Calculated properties

compound  symmetry  method  result
trigonal GeO6Sn2  No. 150  r²SCAN+rVV10  volume of the conventional unit cell 295.1 Å³; number of formula units Z 3
Ba3Ni4Ga4  I-43m  PBE  volume of the conventional unit cell 469.7 Å³; number of formula units Z 2
monoclinic Au8NbPt2Ta  No. 12  PET-OMat-S (machine-learned potential)  volume of the conventional unit cell 418.8 Å³; number of formula units Z 2
cubic Rh7Zn  No. 225  r2SCAN  volume of the conventional unit cell 437.3 Å³; number of formula units Z 4; volume per atom 13.67 Å³
Ni7Al2  P-3m1  EAM (force field)  volume of the conventional unit cell 109.8 Å³; number of formula units Z 1
Cd3HgZnTe5  R3m  PET-OMAD-S (machine-learned potential)  volume of the conventional unit cell (hexagonal axes) 991.4 Å³; number of formula units Z 3
monoclinic InSbTe3  No. 12  r²SCAN+D3(BJ)  volume of the conventional unit cell (Z = 4) 637.2 Å³; volume per atom 31.86 Å³
rocksalt tantalum carbide  No. 225  r2SCAN  volume of the conventional unit cell (Z = 4) 88.88 Å³
In2Sc3Al3N8  Cm  SevenNet-0 (machine-learned potential)  volume of the conventional unit cell 427.7 Å³; number of atoms in the cell 32
SrMg7Cd8Te8Se8  P1  HSEsol  volume of the conventional unit cell 981.1 Å³; number of atoms in the cell 32; volume per atom 30.66 Å³
MgCuInTeS2  Cm  r2SCAN  volume of the conventional unit cell (12 atoms) 296.1 Å³; volume per atom 24.68 Å³
Ga5AlN4P2  R3  rMS-RPBEl  volume of the conventional unit cell (hexagonal axes) 509.1 Å³; number of atoms in the cell 36
RbAu  Fm-3m  HSE06  volume of the conventional unit cell (8 atoms) 364.4 Å³; volume per atom 45.55 Å³
orthorhombic NbO4V  No. 35  r2SCAN  volume of the conventional unit cell (Z = 2) 132.9 Å³
tetragonal Bi2ClHoO4  No. 123  SevenNet-0 (machine-learned potential)  volume of the conventional unit cell 137.2 Å³; number of formula units Z 1
MgWMn2B4  Pmmm  PBEsol  volume of the conventional unit cell 76.34 Å³; number of formula units Z 1
monoclinic bismuth tantalate (BiTaO4)  No. 15  MACE-MPA-0 (machine-learned potential)  volume of the conventional unit cell (24 atoms) 322.8 Å³; volume per atom 13.45 Å³
1T-germanium disulfide  No. 164  vdW-DF-cx  volume of the conventional unit cell 58.50 Å³; number of atoms in the cell 3; volume per atom 19.50 Å³
monoclinic Ge4STe3  No. 13  r2SCAN  volume of the conventional unit cell 424.3 Å³; number of formula units Z 2
orthorhombic Cu2O3Pb  No. 65  MACE-MPA-0 (machine-learned potential)  volume of the conventional unit cell (12 atoms) 171.2 Å³; volume per atom 14.27 Å³
double perovskite AlCa2O6Ta  -  RPBE  volume of the conventional unit cell 233.0 Å³; number of formula units Z 2
Ba3H2As4O14  C2/c  r2SCAN  volume of the conventional unit cell 1390 Å³; number of formula units Z 4; volume per atom 15.11 Å³
SrFeP  P4/nmm  r²SCAN+rVV10  volume of the conventional unit cell (6 atoms) 135.6 Å³
orthorhombic silver selenate (Ag2SeO4)  No. 70  PBEsol  volume of the conventional unit cell (Z = 8) 813.4 Å³